Q: What does PBEsol give for AgBiW2O8 (P-1) (remark: without LO-TO splitting)?
A: The top zone-centre optical mode is 865 cm⁻¹.